## C$_{9}$H$_{6}$BrNO$_{2}$ (P2$_{1}$/c)
r2SCAN+rVV10 results
energy above hull: 238 meV/atom
cohesive energy: 5.25 eV/atom
density: 1.90 g/cm³

## Ga$_{3}$AsSb$_{2}$ (P6$_{3}$mc)
PBEsol results
volume: 26.6 Å³ per atom

## LiAuSi$_{2}$ (lithium gold silicide) (P$\bar{6}$m2)
LDA results
volume: 26.6 Å³ per atom

## Fe$_{4}$O$_{2}$(O$_{3}$)(AsO$_{4}$)$_{3}$(O$_{2}$)$_{2}$ (Cmm2)
r2SCAN+U results
largest spin moment within a sphere: 3.84 μB